compound & symmetry & system & method & remark & result \\
\hline
C$_{14}$H$_{18}$N$_4$ & Pc, No. 7 & - & r2SCAN+rVV10 & - & splitting of the top two valence bands 0.00 eV \\
Ba$_2$SrPbO$_5$ & P$\bar{4}$2m, No. 111 & - & MACE-MPA-0 (machine-learned potential) & - & V/N 20.9 Å³/atom \\
ZnRh$_2$NiC & P4/mmm, No. 123 & - & LDA & - & formation energy from the elements -0.12 eV/atom \\
CsBiIn$_2$Br$_6$ & R3, No. 146 & - & r2SCAN+rVV10 & - & formation energy from the elements -0.99 eV/atom \\
Nb$_6$InBi & Pm$\bar{3}$, No. 200 & - & r²SCAN & - & niobium electric field gradient (V$_{zz}$) -4.57 ×10²¹ V/m²; Nb-site field-gradient asymmetry parameter 0.69; absolute value of the nuclear quadrupole coupling constant of niobium 35.4 MHz; highest NQR transition frequency for Nb 5.66 MHz; indium electric field gradient (V$_{zz}$) 0.00 ×10²¹ V/m²; bismuth electric field gradient (V$_{zz}$) 0.00 ×10²¹ V/m² \\
Ba$_3$Ga$_4$Ge$_4$ & C2/m, No. 12 & - & r²SCAN & - & resistivity × MFP, worst axis 52.4 ×10⁻¹⁶ Ω m² \\
BaInSn & P3m1 & - & r²SCAN & - & avg. Im ε$_{inter}$ for λ from 800 to 2500 nm 9.2 \\
Rb$_2$RaO$_2$ & P2$_1$/c, No. 14 & - & r2SCAN+rVV10 & - & average net Bader charge per Rb atom 0.77 e; average net Bader charge per Ra atom 1.44 e; average net Bader charge per O atom -1.49 e \\
Mn2CrS3 & C2/c & - & r²SCAN & - & formation energy from the elements -0.99 eV/atom \\
Al5P3S3 & Pmm2 & at 600 K & r²SCAN & - & κ$_L$ along a 16 W/m-K; LTC along the b-axis 6.7 W/m-K; lattice thermal conductivity along [001] 10 W/m-K \\
ThIr$_2$Si$_2$ & P4/nmm, No. 129 & - & r²SCAN & - & shear modulus of elasticity 91.9 GPa; Young's modulus (Y) 240 GPa; Poisson coefficient 0.30; mass density 12.9 g/cc; hydrostatic bulk modulus 204 GPa; elastic anisotropy index Aᵁ 0.05 \\
Ce$_2$HS$_2$F & P$\bar{6}$m2, No. 187 & - & r²SCAN & - & valence band effective density of states N$_v$ at 300 K 1.4e+21 cm^-3; E(VB) − E(VB−1) in the spin channel of the valence-band maximum 0.33 eV; depth of the opposite-spin valence-band top below the VBM 1.88 eV \\
LaPdCuAl$_2$ & P4/nmm, No. 129 & - & r²SCAN & - & stiffness matrix element C$_{11}$ 142 GPa; stiffness matrix element C$_{12}$ 51.0 GPa; stiffness matrix element C$_{13}$ 82.8 GPa; stiffness matrix element C$_{33}$ 113 GPa; stiffness matrix element C$_{44}$ 48.9 GPa; stiffness matrix element C$_{66}$ 21.4 GPa \\
BaIrP & P213 & (111) surface, ending in Ir over 3 P and, on the other side, ending in Ba over P & r²SCAN & - & mean surface excess energy per unit area 1.04 J/m^2; average isotropic surface stress (positive = tensile) 0.2 N/m \\
TaFeNi2 & P4/mmm & - & r²SCAN & - & density of states at the Fermi energy 0.46 per eV per atom \\
AgCoO2 & P63/mmc & F on O's site, site 4e at 0 0 0.09, in the growth that favours it most & r2SCAN with HSE06 band edges & further charges may be stable & energy of formation for net charge +1 with the electron chemical potential at the VBM -0.34 eV; energy of formation for net charge 0 with the electron chemical potential at the VBM 1.69 eV; energy of formation for net charge -1 with the electron chemical potential at the VBM 5.22 eV \\